Calculated properties

compound, symmetry, theory, result
PdPt14Zn, Amm2, r2SCAN meta-GGA, Pd 4d partial density of states at the Fermi level per eV per Pd atom 1.36; Pt 5d partial density of states at the Fermi level per eV per Pt atom 1.57; Zn 3d partial density of states at the Fermi level per eV per Zn atom 0.012
ScVAu4, P4/mmm, r2SCAN meta-GGA, Sc 3d partial density of states at the Fermi level per eV per Sc atom 0.26; V 3d partial density of states at the Fermi level per eV per V atom 0.46; Au 5d partial density of states at the Fermi level per eV per Au atom 0.022
Ca3Mg2Ni7, R-3m, r2SCAN meta-GGA, Ca 3d partial density of states at the Fermi level per eV per Ca atom 0.23; Ni 3d partial density of states at the Fermi level per eV per Ni atom 0.85
ScTiCu4Al2, I4_1/amd, r2SCAN meta-GGA, Sc 3d partial density of states at the Fermi level per eV per Sc atom 0.51; Ti 3d partial density of states at the Fermi level per eV per Ti atom 0.63; Cu 3d partial density of states at the Fermi level per eV per Cu atom 0.071; Al 3p partial density of states at the Fermi level per eV per Al atom 0.20
La12MgCo6, Im-3, r2SCAN meta-GGA, La 5d partial density of states at the Fermi level per eV per La atom 0.74; La 4f partial density of states at the Fermi level per eV per La atom 0.076; Co 3d partial density of states at the Fermi level per eV per Co atom 0.65
SrRuAgP, P4/nmm, r2SCAN meta-GGA, Sr 4d partial density of states at the Fermi level per eV per Sr atom 0.50; Ru 4d partial density of states at the Fermi level per eV per Ru atom 0.49; Ag 4d partial density of states at the Fermi level per eV per Ag atom 0.028; P 3p partial density of states at the Fermi level per eV per P atom 0.22
Ba5Pd2Bi, I4/mcm, r2SCAN meta-GGA, Ba 5d partial density of states at the Fermi level per eV per Ba atom 0.91; Pd 4d partial density of states at the Fermi level per eV per Pd atom 0.12; Bi 6s partial density of states at the Fermi level per eV per Bi atom 0.026; Bi 6p partial density of states at the Fermi level per eV per Bi atom 0.33
Ba5Mg4In, P4/mmm, r2SCAN meta-GGA, Ba 5d partial density of states at the Fermi level per eV per Ba atom 0.93; In 5s partial density of states at the Fermi level per eV per In atom 0.036; In 5p partial density of states at the Fermi level per eV per In atom 0.86
FeNi3, Imm2, r2SCAN meta-GGA, Fe 3d partial density of states at the Fermi level per eV per Fe atom 0.79; Ni 3d partial density of states at the Fermi level per eV per Ni atom 0.98
Y5S7, C2/m, r2SCAN meta-GGA, Y 4d partial density of states at the Fermi level per eV per Y atom 0.24; S 3p partial density of states at the Fermi level per eV per S atom 0.020
rock-salt NdSe, Fm-3m, r2SCAN+rVV10, Nd 5d partial density of states at the Fermi level per eV per Nd atom 0.81; Se 4p partial density of states at the Fermi level per eV per Se atom 0.086
Nb2P5, Pnma, r2SCAN meta-GGA, Nb 4d partial density of states at the Fermi level per eV per Nb atom 0.88; P 3p partial density of states at the Fermi level per eV per P atom 0.18
La2Pt3SnGe4, P-4m2, r2SCAN meta-GGA, La 5d partial density of states at the Fermi level per eV per La atom 0.31; La 4f partial density of states at the Fermi level per eV per La atom 0.073; Pt 5d partial density of states at the Fermi level per eV per Pt atom 0.19; Sn 5s partial density of states at the Fermi level per eV per Sn atom 0.089; Sn 5p partial density of states at the Fermi level per eV per Sn atom 0.15; Ge 4s partial density of states at the Fermi level per eV per Ge atom 0.054
Nb4C2SbAs, P-6m2, r2SCAN meta-GGA, Nb 4d partial density of states at the Fermi level per eV per Nb atom 0.76; C 2p partial density of states at the Fermi level per eV per C atom 0.079; Sb 5s partial density of states at the Fermi level per eV per Sb atom 0.022; Sb 5p partial density of states at the Fermi level per eV per Sb atom 0.25; As 4s partial density of states at the Fermi level per eV per As atom 0.014; As 4p partial density of states at the Fermi level per eV per As atom 0.11
VCrB3, Cmcm, r2SCAN meta-GGA, V 3d partial density of states at the Fermi level per eV per V atom 0.55; Cr 3d partial density of states at the Fermi level per eV per Cr atom 0.84; B 2p partial density of states at the Fermi level per eV per B atom 0.058
Li3Sr2HgSb4, P-4m2, r2SCAN+rVV10, Sr 4d partial density of states at the Fermi level per eV per Sr atom 0.033; Hg 5d partial density of states at the Fermi level per eV per Hg atom 0.001; Sb 5s partial density of states at the Fermi level per eV per Sb atom 0.017; Sb 5p partial density of states at the Fermi level per eV per Sb atom 0.14